{"formula": "SrRuP₂O₈", "sg": "#12", "xc": "r2SCAN", "remark": "has imaginary modes; without LO-TO splitting", "highest zone-center phonon [cm-1]": 1184}